Computed values

Task: estimate the r²SCAN+U result for W2Fe3MnNaO12 (R3).
Answer: stabilization energy of the most stable spin configuration found, collinear or not, relative to the trial's own configuration 12.0 meV per magnetic atom, stabilisation energy of non-collinear magnetic order at fixed crystal structure 14.6 meV per magnetic atom, noncollinear (NCL) energy gain ΔE vs. the lowest collinear (CL) state 11.8 meV per magnetic atom, noncoplanar energy gain ΔE vs. the lowest collinear or coplanar spin arrangement 0.0 meV per magnetic atom and E_FM − E_min (minimum over collinear and non-collinear orders) 197 meV per magnetic atom